DFT results

formula	method	remark	electron barrier [eV]	hole barrier [eV]
MgEr on c-BN(110)	r2SCAN with HSE06 band edges	this method failed its lab check; 4f levels left out	3.19	2.59